Simulation summary

r²SCAN shifted to the HSE06 gap predicts that Sr2PN3 in Cmcm has a n(0) of 2.12, a high-frequency dielectric constant of 4.49, a refractive index at 589 nm of 2.19, a birefringence in the long-wavelength limit of 0.062, a birefringence at 589 nm of 0.085 and an Abbe number (ν_d) of 21.
HSE06 gives C8H10FN3O5 in P21 a calculated direct band gap of 4.56 eV and a calculated electronic band gap E_g with SOC included of 4.57 eV.
r²SCAN+U predicts that Ba2CaCeGd2Cu2Ti2O14 in P4mm has an occupation n_3d per Ti atom of 1.9, a centroid of the occupied Ti 3d PDOS (E_VBM = 0) of -4.05 eV, an occupation n_2p per O atom of 5.0 and a centroid of the occupied O 2p PDOS (E_VBM = 0) of -2.89 eV.
r²SCAN+rVV10 gives intermetallic BaSrNiCu in R3m a volume per atom of 31.3 Å³/atom.
r²SCAN + SOC predicts that electrons in β-TeO2 in Pbca has a thermoelectric power (TEP) at 300 K with doping of 1e+18 per cubic centimetre of -556 μV/K, a thermoelectric power (TEP) at 300 K with doping of 1e+19 per cubic centimetre of -359 μV/K, a thermoelectric power (TEP) at 300 K with doping of 1e+20 per cubic centimetre of -176 μV/K and a thermoelectric power (TEP) at 300 K with doping of 1e+21 per cubic centimetre of -56 μV/K.
r2SCAN gives Ca2IrH5 (calcium iridium hydride) in I4mm a VB1–VB2 splitting of 2.27 eV.
r2SCAN gives Ni2Cu2Zn in C2/m an elastic shear modulus of 63.4 GPa, an E-modulus of 170 GPa, a transverse contraction ratio of 0.34, a density ρ of 9.14 g/cc, a B of 178 GPa and a universal anisotropy of 1.8.
r2SCAN predicts that cadmium at the aluminum position (Cd_Al) (next to 3 Ag and 9 Al) in intermetallic AgAl in R-3m (1-in-16 replacement) has a substitutional energy of 0.57 eV.